{"compound": "FeCo3B4 (iron cobalt boride)", "space_group": "Pm, no. 6", "method": "r2SCAN", "remark": "the magnetic order is undecided", "net magnetic moment per formula unit [μB]": 1.03}
{"compound": "Fe-Ag compound FeAg3", "space_group": "Pm-3m, no. 221", "method": "TM", "remark": "not the ground state", "net magnetic moment per formula unit [μB]": 3.02}
{"compound": "Np-Zn compound NpZn3", "space_group": "Pm-3m, no. 221", "method": "HSE06", "remark": "not the ground state", "net magnetic moment per formula unit [μB]": 0.00}
{"compound": "Sc-Hf-Co compound ScHfCo2", "space_group": "Pm-3m, no. 221", "method": "PBE", "remark": "doubtful; another spin order may be lower", "net magnetic moment per formula unit [μB]": 1.18}
{"compound": "K2NiO3", "space_group": "Cmcm", "method": "r2SCAN", "net magnetic moment per formula unit [μB]": 0.00}
{"compound": "Li-Mn-Bi compound LiMnBi", "space_group": "P4/nmm, no. 129", "method": "HSE06", "net magnetic moment per formula unit [μB]": 0.00}
{"compound": "Nb2N", "space_group": "Pnnm", "method": "r2SCAN", "net magnetic moment per formula unit [μB]": 0.00}
{"compound": "Tl2CrFCl3", "space_group": "Immm, no. 71", "method": "r2SCAN+rVV10", "remark": "another spin order may be lower", "net magnetic moment per formula unit [μB]": 4.00}
{"compound": "CuAu-type NiPt", "method": "LDA", "remark": "doubtful", "net magnetic moment per formula unit [μB]": 0.33}
{"compound": "TmHO", "space_group": "F-43m, no. 216", "method": "r2SCAN", "remark": "4f moments left out", "net magnetic moment per formula unit [μB]": 0.00}
{"compound": "CsBaCo4As4 (cesium barium cobalt arsenide)", "space_group": "Cmmm, no. 65", "method": "r2SCAN", "net magnetic moment per formula unit [μB]": 0.00}
{"compound": "CsTaS3 (cesium tantalum sulfide)", "space_group": "P6_3/mmc, no. 194", "method": "HSE06", "net magnetic moment per formula unit [μB]": 0.00}
{"compound": "AlSBr", "space_group": "Pmmn, no. 59", "method": "rev-vdW-DF2", "net magnetic moment per formula unit [μB]": 0.00}
{"compound": "BaSr2VO5 (barium strontium vanadium oxide)", "space_group": "I4/mcm, no. 140", "method": "r2SCAN", "net magnetic moment per formula unit [μB]": 0.00}
{"compound": "Co-Pt-Cu compound CoPt2Cu4", "space_group": "Immm, no. 71", "method": "r2SCAN+rVV10", "remark": "another spin order may be lower", "net magnetic moment per formula unit [μB]": 2.11}
{"compound": "Sr3Fe2O5F2", "space_group": "I4/mmm", "method": "r2SCAN+U", "net magnetic moment per formula unit [μB]": 0.00}